DFT results

Li2B4O7 (lithium tetraborate) (space group I4_1cd, No. 110) was studied in r²SCAN, quasi-harmonic to first order, at constant pressure, with the electrons' part, if any, where its constant-pressure heat capacity Cp at 300 K computed with the r2SCAN functional equals 173 J/(mol K). Measurements on Li2B4O7 (I41cd) find a heat capacity of 182.29 J/(mol K) (298.15 K).